Calculated properties

[r²SCAN] NaBS₂O₈ [P222, orthorhombic]: formation energy = -1.7 eV per atom
[r²SCAN] NaGaSn [P6̄m2, hexagonal]: formation energy = -0.2 eV per atom
[r²SCAN] half-Heusler LiMgP [F4̄3m, cubic]: formation energy = -0.5 eV per atom
[r²SCAN] Sc₄Cu₃Au [Im3̄m, cubic]: formation energy = -0.4 eV per atom